[DFT-HSE06] GaZr5 (P4/mmm, no. 123): unit-cell volume (6 atoms) = 131.9 Å³, volume per atom = 21.99 Å³
[r2SCAN+rVV10] PtMnTe4 (P2/m) (remark: not the ground state): unit-cell volume = 154.8 Å³, number of formula units Z = 1
[DFT-r2SCAN] Sn2Au3Mg8 (Cmmm, no. 65): unit-cell volume = 579.1 Å³, number of atoms in the cell = 26
[DFT-r2SCAN] PtMg2Ge2 (C2/m, no. 12): unit-cell volume = 363.8 Å³, number of formula units Z = 4